We ran r2SCAN on CHfZr (C2/m) and found that its partial DOS of Hf 5d states at E_F per eV and Hf atom is 0.70, its partial DOS of Zr 4d states at E_F per eV and Zr atom is 0.75 and its partial DOS of C 2p states at E_F per eV and C atom is 0.13.

When CsKORb6 (P1) is calculated with r2SCAN, the unscreened plasma frequency is 2.56 eV, the rms band velocity at the Fermi level is 5.32 ×10⁵ m/s, the λ × ρ_0 is 40.8 ×10⁻¹⁶ Ω m², the lowest Drude plasma frequency is 2.49 eV, the maximum plasma frequency is 2.62 eV and the best-axis ρλ is 39.3 ×10⁻¹⁶ Ω m².

When H6Ti5 (Immm) is calculated with r2SCAN, the partial DOS of Ti 3d states at E_F per eV and Ti atom is 0.86 and the partial DOS of H 1s states at E_F per eV and H atom is 0.005.

When Au5In (C2/m) is calculated with PBEsol, the bulk modulus B is 152 GPa.

We ran r2SCAN+D4 on Ge2Te3 (P-31m) and found that its bulk modulus B is 14 GPa.

When CuNiPt4 (P4/mmm) is calculated with r2SCAN, the EFG V_zz (Ni) is 3.43 ×10²¹ V/m², the quadrupole asymmetry parameter for nickel is 0.00, the magnitude of the Ni quadrupole coupling constant is 13.4 MHz, the Ni NQR frequency ν_NQR (highest line) is 6.72 MHz, the EFG V_zz (Cu) is -0.95 ×10²¹ V/m² and the quadrupole asymmetry parameter for copper is 0.00.

When nickel germanide (P63/mmc) is calculated with r2SCAN, the percentage change in lattice constant a for a volume change of 1% is 0.36 and the percentage lattice strain Δc/c at 1% volume dilatation is 0.29.

We ran r2SCAN on InNi3Sn (R-3m) and found that its shear modulus G is 59 GPa and its Young's modulus is 154 GPa.

We ran r2SCAN+rVV10 on DyPr2Te6Tl3 (C2/m) and found that its heat of formation is -1.25 eV per atom.

When AuCuLu10 (I4/mmm) is calculated with HSE06, the heat of formation is -0.15 eV per atom.

We ran r2SCAN+rVV10 on C12H24Si3 (Fdd2) and found that its heat of formation is -0.11 eV per atom.

When InAlS2 (C2/m) is calculated with r2SCAN+rVV10 shifted to the HSE06 gap, the index of refraction for b-polarized light (589 nm) is 2.56, the real part of the refractive index for E ∥ c at 589 nm is 2.79 and the RI (589 nm, ⊥ bc plane) is 3.23.

When Ir4Zn (I4/m) is calculated with r2SCAN, the real part of the dielectric function at 633 nm is -6.8 and the imaginary permittivity ε″ at 633 nm is 52.

When C7H12ClO6P (P-1) is calculated with r2SCAN+rVV10, the energy above the hull (EAH) is 276 meV per atom, the cohesive energy E_c is 4.41 eV per atom and the mass per unit volume is 1.76 g/cm^3.

We ran HSE06 on Ni6CrO8 (Cmmm) and found that its HSE06 maximum zone-center phonon frequency without the non-analytical term correction is 612 cm⁻¹, its band strength A of the most intense infrared absorption with the HSE06 hybrid functional is 1910 km/mol per formula unit, its HSE06 total integrated infrared absorption intensity per unit volume is 59.99 km/mol per Å³, its fraction of the total IR intensity in the strongest line (HSE06) is 22 % and its strongest IR-active phonon frequency from the HSE06 hybrid functional is 440 cm⁻¹.

We ran HSE06 on Mg(HSeO3)2·4H2O (C2/c) and found that its calculated lowest direct bandgap is 6.52 eV and its calculated E_g^SOC is 6.51 eV.